First-principles data

At the GGA-PBEsol level, Sr2HfSnO6 [P4/mmm] shows a conventional cell volume of 136.4 Å³, a number of formula units Z of 1 and a volume per atom of 13.64 Å³.